DFT results

1. V2WPd12 [I4/m]: BEEF-vdW theoretical band gap 0.0 eV
2. H4 K2 Pd1 [I4/mmm, no. 139]: r2SCAN per-axis rms displacement of K atoms from equilibrium at 0 K 0.068 angstrom, per-axis rms displacement of Pd atoms from equilibrium at 0 K 0.048 angstrom, per-axis rms displacement of H atoms from equilibrium at 0 K 0.154 angstrom
3. Co5 Mg1 Ni1 O12 [P1, no. 1]: r²SCAN+U+rVV10 layer strain upon isolation from the bulk 0.0 %, center-to-center distance between adjacent layers in the bulk 9.20 angstrom, nearest atom-pair distance across the interlayer gap 2.93 angstrom
4. Ba4RhI2Cl [P2/m]: r²SCAN+rVV10 dNN(Ba–Rh) 2.92 angstrom, dNN(Ba–Cl) 3.19 angstrom, dNN(Ba–I) 3.51 angstrom
5. Mo1 Sc1 [P4/nmm, no. 129]: r2SCAN average Sc Bader charge 1.16 e, average Mo Bader charge -1.16 e
6. thio-LISICON Li4GeS4: r²SCAN+rVV10 elastic shear modulus 18 GPa, modulus of elasticity 46 GPa
7. Au1 Ni8 Pd1 Sn2 [P-1, no. 2], at 2.5 GPa: r2SCAN mean atomic volume 13 A^3/atom
8. Al1 Co1 Cu2 Pt2 [Fmm2, no. 42], at 12 GPa: PBEsol+DMFT largest persistent d-electron local moment in the paramagnet 0.673 Bohr magnetons, largest equal-time local magnetic moment of any d shell 1.525 Bohr magnetons, mass enhancement m*/m 1.597
9. NbSbF10 [P-1], (010) surface, ending in F over F and F: r²SCAN+rVV10 theoretical E_gap at the surface 5.46 eV
10. Au5 Ga1 [Cmmm, no. 65]: r2SCAN enthalpy of formation 0.0 eV atom⁻¹
11. Na2AcYS4 [P2/m], neutral S vacancy (next to 1 Ac, 3 Na and 2 Y), 32-atom cell, from the pure elements: AM05 (remark: doubtful: it includes the strain energy of another functional's geometry) formation energy E_f 4.5 eV
12. C1 Ge3 Si6 [Cm, no. 8], +1.5% uniaxial strain along [001]: HSE06 theoretical Eg (direct) 0.967 eV, energy relative to the unstrained structure 2.741 meV/atom, stress along the uniaxial loading direction (positive for tension) 3.114 GPa